Computed values

At the r²SCAN level, orthorhombic Ni5SrGe3 in Cmcm shows a CIELAB lightness of 79, a CIE a* of 2, a CIE 1976 b* coordinate of 4 and a C* (CIELAB color) of 5.

At the r²SCAN level, orthorhombic Al6PtPd5 in Immm shows a CIELAB lightness of 73, a CIE a* of 35, a CIE 1976 b* coordinate of 21 and a C* (CIELAB color) of 40.

According to r²SCAN, HfRhCuGa in F-43m has a CIELAB lightness of 67, a CIE a* of 10, a CIE 1976 b* coordinate of -10 and a C* (CIELAB color) of 14.

According to r²SCAN, hexagonal PdCaSb in P-6m2 has a CIELAB lightness of 72, a CIE a* of -10, a CIE 1976 b* coordinate of -8 and a C* (CIELAB color) of 12.

According to r²SCAN, Ca2Ag3Ga in Cm has a CIELAB lightness of 86, a CIE a* of -3, a CIE 1976 b* coordinate of 4 and a C* (CIELAB color) of 4.

According to r²SCAN, SrCa3Sn12 in P4/mmm has a CIELAB lightness of 94, a CIE a* of -1, a CIE 1976 b* coordinate of 3 and a C* (CIELAB color) of 3.

At the r²SCAN level, cubic AgMg2Sc in F-43m shows a CIELAB lightness of 74, a CIE a* of 2, a CIE 1976 b* coordinate of 1 and a C* (CIELAB color) of 3.

At the r²SCAN level, tetragonal Rh3Y2Ca in P4/mmm shows a CIELAB lightness of 74, a CIE a* of 3, a CIE 1976 b* coordinate of 14 and a C* (CIELAB color) of 14.

According to r²SCAN, PrCo2B2 in I4/mmm has a CIELAB lightness of 76, a CIE a* of -1, a CIE 1976 b* coordinate of 10 and a C* (CIELAB color) of 10.

According to r²SCAN, hexagonal Co2MoWP4 in P-6m2 has a CIELAB lightness of 73, a CIE a* of 6, a CIE 1976 b* coordinate of -2 and a C* (CIELAB color) of 7.

According to r²SCAN, monoclinic Zn7Au5 in C2/m has a CIELAB lightness of 88, a CIE a* of 2, a CIE 1976 b* coordinate of 3 and a C* (CIELAB color) of 4.

At the r²SCAN level, Pt6Zn2B in Fm-3m shows a CIELAB lightness of 85, a CIE a* of 3, a CIE 1976 b* coordinate of 4 and a C* (CIELAB color) of 5.

At the r²SCAN level, orthorhombic AgCu7 in Cmmm shows a CIELAB lightness of 86.

According to r²SCAN, cubic CmO2 in Fm-3m has a CIELAB lightness of 47, a CIE a* of -5, a CIE 1976 b* coordinate of 14 and a C* (CIELAB color) of 15.

According to r²SCAN, orthorhombic PdYSi in Pmmn has a CIELAB lightness of 73, a CIE a* of 0.00, a CIE 1976 b* coordinate of -1 and a C* (CIELAB color) of 1.

At the r²SCAN level, rhombohedral Co3CrTa2 in R-3m shows a CIELAB lightness of 82, a CIE a* of 0.00, a CIE 1976 b* coordinate of 1 and a C* (CIELAB color) of 1.

According to r2SCAN+rVV10, AuAsSe in Cm has a CIELAB lightness of 75, a CIE a* of 0.00, a CIE 1976 b* coordinate of 0.00 and a C* (CIELAB color) of 1.

At the r²SCAN level, tetragonal MgGd in P4/mmm shows a CIELAB lightness of 73, a CIE 1976 b* coordinate of -4 and a C* (CIELAB color) of 5.

According to r²SCAN, rhombohedral Zr6CN3 in R3 has a CIELAB lightness of 69, a CIE a* of 2, a CIE 1976 b* coordinate of 0.00 and a C* (CIELAB color) of 2.

At the r2SCAN+rVV10 level, Y4CuTeSe2 in P2/m shows a CIELAB lightness of 63, a CIE a* of 8, a CIE 1976 b* coordinate of 11 and a C* (CIELAB color) of 13.

At the r²SCAN level, cubic Pt3NaO4 in Pm-3n shows a CIELAB lightness of 66, a CIE a* of -15, a CIE 1976 b* coordinate of 12 and a C* (CIELAB color) of 19.

According to r²SCAN, hexagonal BiSc2As in P63/mmc has a CIELAB lightness of 73, a CIE a* of -1, a CIE 1976 b* coordinate of -6 and a C* (CIELAB color) of 6.

According to r²SCAN, tetragonal InRu5Ta4 in P4/mmm has a CIELAB lightness of 77, a CIE a* of -2, a CIE 1976 b* coordinate of -2 and a C* (CIELAB color) of 3.

At the r²SCAN level, monoclinic Zn6Pt5Ir in P2/m shows a CIELAB lightness of 80, a CIE a* of 0.00, a CIE 1976 b* coordinate of 5 and a C* (CIELAB color) of 5.

At the r²SCAN level, orthorhombic Ag2Hf3Mg2 in Cmmm shows a CIELAB lightness of 86, a CIE a* of -3, a CIE 1976 b* coordinate of 5 and a C* (CIELAB color) of 5.

At the r²SCAN level, VMo2Rh9 in P4/mmm shows a CIELAB lightness of 89, a CIE a* of -2, a CIE 1976 b* coordinate of 1 and a C* (CIELAB color) of 2.

According to r²SCAN, hexagonal InTiPd2 in P63/mmc has a CIELAB lightness of 76, a CIE a* of 2, a CIE 1976 b* coordinate of 3 and a C* (CIELAB color) of 4.

At the r²SCAN level, orthorhombic Zn3Au2Cu3 in Pmmm shows a CIELAB lightness of 83, a CIE a* of 12, a CIE 1976 b* coordinate of 6 and a C* (CIELAB color) of 13.

At the r²SCAN level, monoclinic Ga8Mo2W in C2/m shows a CIELAB lightness of 77, a CIE a* of -1, a CIE 1976 b* coordinate of 0.00 and a C* (CIELAB color) of 1.

At the r²SCAN level, monoclinic Ga2Ru2Ca2C in C2/m shows a CIELAB lightness of 75, a CIE a* of 1, a CIE 1976 b* coordinate of 0.00 and a C* (CIELAB color) of 1.

At the r²SCAN level, monoclinic Bi4Rh7S4 in C2/m shows a CIELAB lightness of 76, a CIE a* of -1, a CIE 1976 b* coordinate of 2 and a C* (CIELAB color) of 2.

At the r²SCAN level, Mg2Rh3Sb in Cmmm shows a CIELAB lightness of 75, a CIE a* of -1, a CIE 1976 b* coordinate of 2 and a C* (CIELAB color) of 3.